DFT results

AlAs₃CdSi (C222₁), light: lamp, lifetime: 1, gap: HSE06, bands: semilocal
functional: HSE06, with r2SCAN's spin-orbit correction
computed band gap in the cell: 1.74 eV